r2SCAN and HSE06 run on Sr2LaCu2GaO7 (space group Ima2) finished: single-crystal elastic constant C11 = 190 GPa, single-crystal elastic constant C12 = 84.2 GPa, single-crystal elastic constant C13 = 77.6 GPa, single-crystal elastic constant C22 = 216 GPa, single-crystal elastic constant C23 = 81.2 GPa, single-crystal elastic constant C33 = 237 GPa
r2SCAN meta-GGA run on BaPd(SO₄)₂ (space group C2/m) finished: single-crystal elastic constant C11 = 21.9 GPa, single-crystal elastic constant C12 = 17.9 GPa, single-crystal elastic constant C13 = 18.8 GPa, single-crystal elastic constant C22 = 158 GPa, single-crystal elastic constant C23 = 39.6 GPa, single-crystal elastic constant C33 = 51.0 GPa
r2SCAN meta-GGA run on GdMoO4Br (space group P-1) finished: single-crystal elastic constant C45 = 1.6 GPa, single-crystal elastic constant C46 = 3.4 GPa, single-crystal elastic constant C56 = 0.8 GPa
r2SCAN meta-GGA run on Sr₂BiIrO₆ (space group R3̄) finished: single-crystal elastic constant C15 = 3.4 GPa
r2SCAN+rVV10 run on Pu(SO₄)(TeO₃) (space group P2₁/c) finished: single-crystal elastic constant C44 = 40.3 GPa, single-crystal elastic constant C55 = 31.9 GPa, single-crystal elastic constant C66 = 38.2 GPa, single-crystal elastic constant C15 = -6.2 GPa, single-crystal elastic constant C25 = -1.1 GPa, single-crystal elastic constant C35 = -7.0 GPa
r2SCAN meta-GGA run on CuPd₂Te₄ (space group C2/m) finished: single-crystal elastic constant C44 = 20.0 GPa, single-crystal elastic constant C55 = 21.2 GPa, single-crystal elastic constant C66 = 29.0 GPa, single-crystal elastic constant C15 = -0.5 GPa, single-crystal elastic constant C25 = -8.4 GPa, single-crystal elastic constant C35 = -11.1 GPa
r2SCAN+rVV10 run on C₁₂H₈B₂Br₂O₂ (space group P2₁/c) finished: single-crystal elastic constant C46 = 0.9 GPa
r2SCAN meta-GGA run on K₃Tb(PO₄)₂ (space group P2₁/m) finished: single-crystal elastic constant C44 = 27.9 GPa, single-crystal elastic constant C55 = 33.2 GPa, single-crystal elastic constant C66 = 24.7 GPa, single-crystal elastic constant C15 = 2.5 GPa, single-crystal elastic constant C25 = 4.3 GPa, single-crystal elastic constant C35 = 4.9 GPa
r2SCAN meta-GGA run on CuSnTeO₆ (space group C2/c) finished: single-crystal elastic constant C44 = 27.1 GPa, single-crystal elastic constant C55 = 31.3 GPa, single-crystal elastic constant C66 = 72.5 GPa, single-crystal elastic constant C15 = -21.3 GPa, single-crystal elastic constant C25 = 2.4 GPa, single-crystal elastic constant C35 = 0.4 GPa
r2SCAN meta-GGA run on Ag₄ZnIn₂ (space group C2/m) finished: single-crystal elastic constant C11 = 85.2 GPa, single-crystal elastic constant C12 = 65.6 GPa, single-crystal elastic constant C13 = 71.7 GPa, single-crystal elastic constant C22 = 113 GPa, single-crystal elastic constant C23 = 63.6 GPa, single-crystal elastic constant C33 = 112 GPa
r2SCAN meta-GGA run on Ca₆ZrS₈ (space group Fm3̄m) finished: single-crystal elastic constant C11 = 117 GPa, single-crystal elastic constant C12 = 23.4 GPa, single-crystal elastic constant C44 = 32.2 GPa
r2SCAN+rVV10 run on La₄SiTe₃ (space group P2/c) finished: single-crystal elastic constant C11 = 98.8 GPa, single-crystal elastic constant C12 = 31.1 GPa, single-crystal elastic constant C13 = 47.0 GPa, single-crystal elastic constant C22 = 97.9 GPa, single-crystal elastic constant C23 = 45.4 GPa, single-crystal elastic constant C33 = 83.4 GPa
r2SCAN meta-GGA run on Ni₂RhPtSi₂ (space group P4mm) finished: single-crystal elastic constant C11 = 291 GPa, single-crystal elastic constant C12 = 208 GPa, single-crystal elastic constant C13 = 184 GPa, single-crystal elastic constant C33 = 399 GPa, single-crystal elastic constant C44 = 90.8 GPa, single-crystal elastic constant C66 = 122 GPa
r2SCAN meta-GGA run on Cu₈ZnAl₂ (space group P1̄) finished: single-crystal elastic constant C44 = 70.6 GPa, single-crystal elastic constant C55 = 41.7 GPa, single-crystal elastic constant C66 = 63.1 GPa, single-crystal elastic constant C14 = -16.6 GPa, single-crystal elastic constant C15 = -33.5 GPa, single-crystal elastic constant C16 = -16.8 GPa
r2SCAN meta-GGA run on PuCu₂ (space group Imma) finished: single-crystal elastic constant C11 = 154 GPa, single-crystal elastic constant C12 = 51.3 GPa, single-crystal elastic constant C13 = 74.7 GPa, single-crystal elastic constant C22 = 98.7 GPa, single-crystal elastic constant C23 = 65.3 GPa, single-crystal elastic constant C33 = 132 GPa
r2SCAN meta-GGA run on MoIr₅Ga₄ (space group P4/mmm) finished: single-crystal elastic constant C11 = 459 GPa, single-crystal elastic constant C12 = 131 GPa, single-crystal elastic constant C13 = 219 GPa, single-crystal elastic constant C33 = 311 GPa, single-crystal elastic constant C44 = 105 GPa, single-crystal elastic constant C66 = 93.6 GPa
r2SCAN meta-GGA run on BaAu₂Zn₃ (space group C2/m) finished: single-crystal elastic constant C44 = 11.3 GPa, single-crystal elastic constant C55 = 24.7 GPa, single-crystal elastic constant C66 = 16.5 GPa, single-crystal elastic constant C15 = -7.0 GPa, single-crystal elastic constant C25 = -1.3 GPa, single-crystal elastic constant C35 = 12.1 GPa
r2SCAN meta-GGA run on Ca₄Co₃C₅ (space group P1̄) finished: single-crystal elastic constant C11 = 171 GPa, single-crystal elastic constant C12 = 30.6 GPa, single-crystal elastic constant C13 = 39.1 GPa, single-crystal elastic constant C22 = 132 GPa, single-crystal elastic constant C23 = 93.8 GPa, single-crystal elastic constant C33 = 114 GPa
r2SCAN meta-GGA run on K2LaAcO4 (space group P2/m) finished: single-crystal elastic constant C46 = -2.1 GPa
r2SCAN meta-GGA run on Mg₈Pt₄B (space group Fd3̄m) finished: single-crystal elastic constant C11 = 147 GPa, single-crystal elastic constant C12 = 66.2 GPa, single-crystal elastic constant C44 = 34.8 GPa
r2SCAN+rVV10 run on Cu₂HgSnTe₂S₂ (space group C2) finished: single-crystal elastic constant C11 = 91.4 GPa, single-crystal elastic constant C12 = 53.5 GPa, single-crystal elastic constant C13 = 42.4 GPa, single-crystal elastic constant C22 = 79.2 GPa, single-crystal elastic constant C23 = 51.8 GPa, single-crystal elastic constant C33 = 86.6 GPa
r2SCAN meta-GGA run on HfZrP2 (space group P63mc) finished: single-crystal elastic constant C11 = 225 GPa, single-crystal elastic constant C12 = 98.4 GPa, single-crystal elastic constant C13 = 103 GPa, single-crystal elastic constant C33 = 268 GPa, single-crystal elastic constant C44 = 132 GPa
r2SCAN meta-GGA run on Zr₂RhZn₂In₆ (space group P4/mmm) finished: single-crystal elastic constant C11 = 169 GPa, single-crystal elastic constant C12 = 54.3 GPa, single-crystal elastic constant C13 = 68.5 GPa, single-crystal elastic constant C33 = 159 GPa, single-crystal elastic constant C44 = 51.7 GPa, single-crystal elastic constant C66 = 46.5 GPa
r2SCAN+rVV10 run on AlOCl (space group Pca2₁) finished: single-crystal elastic constant C44 = 10.3 GPa, single-crystal elastic constant C55 = 45.4 GPa, single-crystal elastic constant C66 = 6.0 GPa
r2SCAN meta-GGA run on W₃CoB₄ (space group Pmm2) finished: single-crystal elastic constant C44 = 196 GPa, single-crystal elastic constant C55 = 190 GPa, single-crystal elastic constant C66 = 240 GPa
r2SCAN meta-GGA run on Ag₄Zn₅Ga₂ (space group P2/m) finished: single-crystal elastic constant C11 = 160 GPa, single-crystal elastic constant C12 = 57.6 GPa, single-crystal elastic constant C13 = 75.5 GPa, single-crystal elastic constant C22 = 138 GPa, single-crystal elastic constant C23 = 57.0 GPa, single-crystal elastic constant C33 = 148 GPa
r2SCAN meta-GGA run on PdTeO₄ (space group Pbcn) finished: single-crystal elastic constant C44 = 74.9 GPa, single-crystal elastic constant C55 = 79.6 GPa, single-crystal elastic constant C66 = 118 GPa
r2SCAN meta-GGA run on Li₄WO₅ (space group P1̄) finished: single-crystal elastic constant C45 = 25.4 GPa, single-crystal elastic constant C46 = 10.9 GPa, single-crystal elastic constant C56 = 1.5 GPa
r2SCAN meta-GGA run on Ca₂MgAg₃Sn₄ (space group P4̄m2) finished: single-crystal elastic constant C11 = 69.2 GPa, single-crystal elastic constant C12 = 56.4 GPa, single-crystal elastic constant C13 = 40.0 GPa, single-crystal elastic constant C33 = 113 GPa, single-crystal elastic constant C44 = 23.8 GPa, single-crystal elastic constant C66 = 27.7 GPa
r2SCAN meta-GGA run on LiAlP4O12 (space group Pbcn) finished: single-crystal elastic constant C11 = 138 GPa, single-crystal elastic constant C12 = 56.7 GPa, single-crystal elastic constant C13 = 29.3 GPa, single-crystal elastic constant C22 = 92.7 GPa, single-crystal elastic constant C23 = 13.0 GPa, single-crystal elastic constant C33 = 72.1 GPa
r2SCAN meta-GGA run on SrAg₃F₆ (space group Cmmm) (remark: elastically unstable) finished: single-crystal elastic constant C11 = 87.8 GPa, single-crystal elastic constant C12 = 49.9 GPa, single-crystal elastic constant C13 = 44.9 GPa, single-crystal elastic constant C22 = 85.7 GPa, single-crystal elastic constant C23 = 51.4 GPa, single-crystal elastic constant C33 = 71.8 GPa
r2SCAN meta-GGA run on DyFe₂Ge₂ (space group I4/mmm) finished: single-crystal elastic constant C11 = 173 GPa, single-crystal elastic constant C12 = 97.3 GPa, single-crystal elastic constant C13 = 74.1 GPa, single-crystal elastic constant C33 = 197 GPa, single-crystal elastic constant C44 = 57.1 GPa, single-crystal elastic constant C66 = 85.5 GPa